Simulation summary

Calculations on p-type carriers in BaMg<sub>4</sub>Ge<sub>3</sub> in #123 with r2SCAN + SOC (remark: The undoped crystal's own electrons and holes change the coefficient by 10 μV/K or more up to 10²⁰ per cm³ at 300 K, up to 10²¹ at 600 K and up to 10²¹ at 900 K, and the second set's often at heavier doping and lower temperature too. Those values hang on the overlap, and on giving electrons and holes the same relaxation time. r2SCAN can close a real gap. HSE06 gives these bands no gap) yield a maximum PF/τ at 300 K of 16 ×10¹⁰ W/(m K² s), a maximum PF/τ at 600 K of 45 ×10¹⁰ W/(m K² s) and a maximum PF/τ at 900 K of 62 ×10¹⁰ W/(m K² s).